r2SCAN gives Co3PtPd2 [C2/m] a volume of the unit cell of 158.3 Å³ and a number of atoms in the cell of 12. HSE06+D3 gives Bi2In2Ga2Se9 [C2/m, monoclinic] a unit cell volume of 771.6 Å³ and a number of atoms in the cell of 30. PBE gives ScRuAl2O6 [R3, rhombohedral] a unit cell volume (hexagonal axes) of 301.7 Å³, a number of atoms in the cell of 30 and a volume per atom of 10.06 Å³. PBE predicts that LaWOs3B4 [Pc, monoclinic] has a unit cell volume of 239.6 Å³ and a number of formula units Z of 2. MACE-MPA-0 (machine-learned potential) gives Sc2InN3 [P-3m1] a unit cell volume (6 atoms) of 72.02 Å³. r2SCAN predicts that Ba2PdSe [R-3m] has a volume of the unit cell (hexagonal axes) of 428.0 Å³ and a number of atoms in the cell of 12. PBEsol gives PbHg2ZnTe4 [R3m, rhombohedral] a volume of the unit cell (hexagonal axes) of 847.6 Å³, a number of atoms in the cell of 24 and a volume per atom of 35.32 Å³. MACE-MPA-0 (machine-learned potential) predicts that Cu2ZnSnSe4 [Fmm2, orthorhombic] has a cell volume V (Z = 4) of 765.5 Å³ and a volume per atom of 23.92 Å³. PET-OMat-S (machine-learned potential) gives Sn2GeSi [P3m1, trigonal] a unit cell volume of 115.9 Å³ and a number of formula units Z of 1. r²SCAN+SOC predicts that Zn3Be3Se5Te [P3m1, trigonal] has a unit-cell volume of 250.3 Å³ and a number of atoms in the cell of 12. HSE06 predicts that TiCoGe [Cmc2_1, orthorhombic] has a unit cell volume (12 atoms) of 163.4 Å³. PBEsol gives NiHf8C4S8 [P3m1, trigonal] a volume of the conventional unit cell of 354.7 Å³ and a number of formula units Z of 1. HSEsol gives siderite (FeCO3) [R-3c, rhombohedral] a volume of the unit cell (hexagonal axes) of 284.1 Å³ and a number of atoms in the cell of 30. r2SCAN predicts that Sc2PdGa3 [P6_3/mmc, hexagonal] has a conventional cell volume of 203.6 Å³, a number of atoms in the cell of 12 and a volume per atom of 16.97 Å³. PET-MAD-S 1.6+D3(BJ) (machine-learned potential) predicts that SiTeI [C2/m, monoclinic] has a cell volume (Z = 4) of 424.6 Å³. r²SCAN+U predicts that CuAu2RuO4 [P2/m] has a conventional cell volume (Z = 1) of 101.0 Å³.